DFT results

Within DFT (r2SCAN), the (100) surface of YScIr2 (space group P4/mmm) (outermost layer a half layer of YSc, subsurface 2 Ir) is found to have a Δz of surface Y (positive away from the slab center) of -0.12 angstrom and a Δz of surface Sc (positive away from the slab center) of -0.21 angstrom.
CaMgAg4 (space group C2/m) was studied in DFT (r2SCAN), where its unscreened intraband plasma energy equals 6.10 eV, its lowest principal unscreened plasma frequency equals 5.67 eV, its lowest-energy plasmon equals 9.20 eV, its plasmonic quality factor −ε1/ε2 at 633 nm equals 1.8, its solar absorptivity of the opaque material equals 22 % and its T_lum (film thickness 10 nm) equals 41 %.
P-type carriers in MgCdO2 (space group R-3m) was studied in r2SCAN + SOC, where its Seebeck coefficient at 900 K and a carrier concentration of 1e+18 cm⁻³ equals 894 μV K⁻¹, its Seebeck coefficient at 900 K and a carrier concentration of 1e+19 cm⁻³ equals 696 μV K⁻¹, its Seebeck coefficient at 900 K and a carrier concentration of 1e+20 cm⁻³ equals 497 μV K⁻¹ and its Seebeck coefficient at 900 K and a carrier concentration of 1e+21 cm⁻³ equals 299 μV K⁻¹.
Within r2SCAN and r2SCAN+rVV10, NaSnN (space group P6_3mc) is found to have a static k value of 12.0.
LaCuOS (space group P4/nmm) was studied in DFT-PBEsol, where its heat of formation equals -2.11 eV per atom.
TaAu5 (space group Cmmm) was studied in SG4, where its mean atomic volume equals 17.0 Å^3/atom.
GeO2 (100) [P4_2/mnm] deposited on Ba4As2O (110) [I4/mmm] was studied in r2SCAN+rVV10, where its separation work equals 0.62 J/m2, its d_min (film–substrate) equals 2.72 angstrom and its interface dipole Δ equals 2.84 eV.
FrPbBiCl6 (space group P312) was studied in hybrid DFT (HSE06), where its theoretical E_gap equals 4.46 eV.